Computed values

Task: estimate the DFT-PBEsol result for triclinic ordered Ga0.375Al0.625As [P1].
Answer: total energy minus that of the Cm configuration in which 50% of pairs are unlike 0.225 meV/atom